Simulation summary

r2SCAN gives Nd2LuGa5O12 [I41/acd] (remark: 4f moments left out) a total spin moment of 0.00 μB/formula unit. HSE06 gives Y₃GeSi₄ [Amm2, No. 38] a total spin moment of 0.00 μB/formula unit. PBEsol gives YOs₄Ge₂ [P4₂/mnm, No. 136] a total spin moment of 0.00 μB/formula unit. r2SCAN gives Li₄Ni₃O₃F₄ [I4/mmm, No. 139] a total spin moment of 0.00 μB/formula unit.